Computed values

Calculations on amorphous Al2O3 covered by Sr3Co with r2SCAN meta-GGA (remark: a learned potential made the glass; this method failed a lab check: effective work function on HfO₂) yield an EWF of 3.222 eV. With r2SCAN meta-GGA, we obtain for the (1 1 0) face of Bi3IrO7 [Cmcm] (terminated by a half layer of Bi, with Bi beneath) a surface energy σ of 0.6 J/m2. With r2SCAN meta-GGA, we obtain for titanium monoboride [Pnma] a B0 of 216 GPa. Calculations on Ca4Au3 [R-3m] with r2SCAN meta-GGA yield an ε2^inter(3 eV) of 3.2 and an ε2^inter(5 eV) of 4.4. Calculations on CaAl2Si2O8 [P-3c1] (at 600 K) with r2SCAN meta-GGA yield an a-axis lattice thermal conductivity of 5.5 W m-1 K-1, a LTC along the b-axis of 5.5 W m-1 K-1 and a lattice thermal conductivity along [001] of 3.4 W m-1 K-1. Calculations on Y3Mg9Ag2 [Immm] with r2SCAN meta-GGA yield a formation energy from the elements of -0.1 eV per atom. Calculations on Rb3K2CuAsP [R-3m] (ordering with R-3m symmetry, 100% of pairs unlike) with DFT (PBEsol) yield a formation energy from the elements of -0.3 eV per atom. Calculations on WMnNi6 [P4/mmm] with r2SCAN meta-GGA yield a B0 of 220 GPa. Calculations on Sc2TeSe2 [Immm] with HSE06 + SOC yield a σaa/τ at zero doping and T = 600 K of 8.4e-05 ×10¹⁸ per Ω m s, a σaa/τ at zero doping and T = 900 K of 0.0068 ×10¹⁸ per Ω m s, a σb/τ (undoped, 600 K) of 4.6e-05 ×10¹⁸ per Ω m s, a σb/τ (undoped, 900 K) of 0.0039 ×10¹⁸ per Ω m s, an intrinsic σ/τ along c at 600 K of 5e-05 ×10¹⁸ per Ω m s and an intrinsic σ/τ along c at 900 K of 0.0044 ×10¹⁸ per Ω m s. Calculations on RbAgRe2O8 [C2/m] with r2SCAN meta-GGA yield an O 2p PDOS per atom integrated over occupied states of 4.7 and a band center ε_2p − E_VBM of occupied O states of -3.20 eV. Calculations on electrons in ZrOSe [P213] with HSE06 + SOC yield a S at carrier concentration 1e+18 cm⁻³ and T = 900 K of -766 uV/K, a S at carrier concentration 1e+19 cm⁻³ and T = 900 K of -568 uV/K, a S at carrier concentration 1e+20 cm⁻³ and T = 900 K of -370 uV/K and a S at carrier concentration 1e+21 cm⁻³ and T = 900 K of -176 uV/K. Calculations on Pt7Ag3 [Amm2] with r2SCAN meta-GGA yield a Pt 5d PDOS per atom integrated over occupied states of 9.0, a normalized first moment of the occupied Pt 5d projected density of states about EF of -2.92 eV, an Ag 4d PDOS per atom integrated over occupied states of 9.8 and a normalized first moment of the occupied Ag 4d projected density of states about EF of -4.41 eV. With HSE06 hybrid DFT, we obtain for F incorporated on the O site (F_O) in a-Mg14.29Al28.57O57.14 (mean across sites) (remark: this method failed its lab check; a learned potential made the glass) a trap level Et − Ev (0/-) of 4.32 eV and a trap depth Ec − Et (0/-) of 0.85 eV. Calculations on Zr2V4Sn3C3 [C2/c] with r2SCAN meta-GGA yield a Zr 4d projected DOS at the Fermi level (states/eV per Zr atom) of 0.46, a V 3d projected DOS at the Fermi level (states/eV per V atom) of 1.15, a Sn 5s projected DOS at the Fermi level (states/eV per Sn atom) of 0.032, a Sn 5p projected DOS at the Fermi level (states/eV per Sn atom) of 0.19 and a C 2p projected DOS at the Fermi level (states/eV per C atom) of 0.089. With r2SCAN meta-GGA, we obtain for LaAg2Al2 [P4/nmm] an ε2^inter(0.5 eV) of 63, an ε2^inter(0.75 eV) of 39, an ε2^inter(1 eV) of 24, an ε2^inter(1.25 eV) of 20, an ε2^inter(1.5 eV) of 16 and an ε2^inter(2 eV) of 15. With r2SCAN meta-GGA, we obtain for the (1 1 -3) face of Ag2Au5 [C2/c] a surface energy σ of 1.0 J/m2. With r2SCAN+rVV10 with HSE06 band edges, we obtain for LiCl(110) (rock salt type) covered by Re(0001) a Schottky barrier Φn of 3.66 eV. With r2SCAN+rVV10, we obtain for La2Pd2Bi [P4/mbm] (remark: metallic, and in good metals electrons carry most of the heat) a B/G of 3.65, a longitudinal elastic wave velocity (vl) of 3.45 km/s, a transverse sound velocity of 1.54 km/s, a Debye-averaged speed of sound of 1.74 km/s, a Debye temperature (ΘD) of 177 K and an amorphous limit of the lattice thermal conductivity of 0.42 W m-1 K-1. Calculations on C10H6B2F4N4 [C2/m] (at 6 GPa) with DFT-LDA (remark: doubtful) yield a hole effective mass mh* harmonically averaged over directions of 3.945 m₀. With r2SCAN meta-GGA, we obtain for Sc2Fe3Ir [P63/mmc] a B0 of 128 GPa. Calculations on Y2FeIr3 [R-3m] with r2SCAN meta-GGA yield a N(EF) of 0.49 per eV per atom. With r2SCAN meta-GGA, we obtain for Dy2Rh3Si5 [Ibam] a density of 7.92 g/cm³. With r2SCAN meta-GGA, we obtain for amorphous 51.5ZnO–19.8Al2O3–28.7SnO2 (mol%) (remark: a learned potential made the glass) a low-frequency dielectric constant of 12.268. Calculations on LaCuTeSe [P21/c] with r2SCAN+rVV10 yield a valence-band separation Ev1 − Ev2 of 0.00 eV.